At the r²SCAN level, Pt4Cu2In2B in I4/mmm shows a CIE L* of 76, a CIELAB a* of -2, a CIELAB b* (+ yellow, − blue) of -4 and a CIELAB chroma C* of 4.

At the r²SCAN level, Al1 Ba1 Ir1 Zn2 in No. 123 shows a CIE L* of 70, a CIELAB a* of -2, a CIELAB b* (+ yellow, − blue) of -2 and a CIELAB chroma C* of 3.

At the r²SCAN level, Ga1 In6 Sn5 in No. 71 shows a CIE L* of 94, a CIELAB a* of 0.00, a CIELAB b* (+ yellow, − blue) of 0.00 and a CIELAB chroma C* of 0.00.

At the r²SCAN level, Sc8C3OSe4 in R-3m shows a CIE L* of 66, a CIELAB a* of -5, a CIELAB b* (+ yellow, − blue) of 2 and a CIELAB chroma C* of 5.

At the r²SCAN+rVV10 level, Br1 Cs2 Hg1 in No. 63 shows a CIE L* of 37, a CIELAB a* of 12, a CIELAB b* (+ yellow, − blue) of 11 and a CIELAB chroma C* of 17.

At the r²SCAN level, Au3InBi in P21/m shows a CIE L* of 87, a CIELAB a* of 0.00, a CIELAB b* (+ yellow, − blue) of 2 and a CIELAB chroma C* of 2.

According to r²SCAN, Rh2 Ru1 Sc3 in No. 123 has a CIE L* of 71, a CIELAB a* of 10, a CIELAB b* (+ yellow, − blue) of 8 and a CIELAB chroma C* of 13.

According to r²SCAN, BaMn2Al9 in P6/mmm has a CIE L* of 79, a CIELAB a* of 0.00, a CIELAB b* (+ yellow, − blue) of 3 and a CIELAB chroma C* of 3.

According to r²SCAN, Au2 Ga6 Pt1 in No. 71 has a CIE L* of 80, a CIELAB a* of 11, a CIELAB b* (+ yellow, − blue) of -1 and a CIELAB chroma C* of 11.

According to r²SCAN, Pd2 Zn1 in No. 164 has a CIE L* of 80, a CIELAB a* of 1, a CIELAB b* (+ yellow, − blue) of 1 and a CIELAB chroma C* of 2.

According to r²SCAN, Ga1 Ge1 Nb4 in No. 124 has a CIE L* of 79, a CIELAB a* of 0.00, a CIELAB b* (+ yellow, − blue) of 0.00 and a CIELAB chroma C* of 0.00.

According to r²SCAN, B2 Mo2 Rh1 in No. 71 has a CIE L* of 82, a CIELAB a* of -1, a CIELAB b* (+ yellow, − blue) of 3 and a CIELAB chroma C* of 4.

At the r²SCAN level, Y4BSeS2 in I-4m2 shows a CIE L* of 62, a CIELAB a* of 0.00, a CIELAB b* (+ yellow, − blue) of 4 and a CIELAB chroma C* of 4.

According to r²SCAN, Al11 Cu1 La1 in No. 12 has a CIE L* of 92, a CIELAB a* of 0.00, a CIELAB b* (+ yellow, − blue) of 2 and a CIELAB chroma C* of 2.

At the r²SCAN+rVV10 level, As1 P2 Sb3 Th6 in No. 12 shows a CIE L* of 63, a CIELAB a* of -6, a CIELAB b* (+ yellow, − blue) of -4 and a CIELAB chroma C* of 7.

According to r²SCAN, Mo1 Sb2 Zr6 in No. 189 has a CIE L* of 78, a CIELAB a* of -2, a CIELAB b* (+ yellow, − blue) of 4 and a CIELAB chroma C* of 4.